{"formula": "TaNBr", "sg": "P2_1/m, #11", "xc": "r2SCAN+rVV10", "cell volume [Å³]": 227.6, "number of atoms in the cell": 12}
{"formula": "Al3BC3", "sg": "P6_3/mmc, #194", "xc": "r²SCAN", "cell volume (Z = 2) [Å³]": 159.0}
{"formula": "Ag2IBr", "sg": "I-42d, #122", "xc": "r2SCAN+rVV10", "cell volume (16 atoms) [Å³]": 512.5}
{"formula": "Al2InN3", "sg": "P-3m1, #164", "xc": "PET-OMat-S (machine-learned potential)", "cell volume [Å³]": 59.56, "number of formula units Z": 1}